| compound | space group | system | method | adsorption energy of whole N2 in RPBE [eV] |
|---|---|---|---|---|
| LuRuAl | No. 62 | (101) facet | RPBE | -0.75 |